DFT results

Ag5Zn2In2 (P-1) by r2SCAN => interband ε2 (3 eV) 6.5, interband ε2 (5 eV) 2.7
Ca₃ScGa₄ (P4/mmm, no. 123) by r2SCAN => interband ε2 (3 eV) 10, interband ε2 (5 eV) 5.7
La2MgZn (P4/mmm) by r2SCAN => interband ε2 (0.5 eV) 60, interband ε2 (0.75 eV) 38, interband ε2 (1 eV) 34, interband ε2 (1.25 eV) 37, interband ε2 (1.5 eV) 27, interband ε2 (2 eV) 20
Heusler ScPd₂Ga by r2SCAN => interband ε2 (0.5 eV) 38, interband ε2 (0.75 eV) 20, interband ε2 (1 eV) 21, interband ε2 (1.25 eV) 21, interband ε2 (1.5 eV) 18, interband ε2 (2 eV) 6.1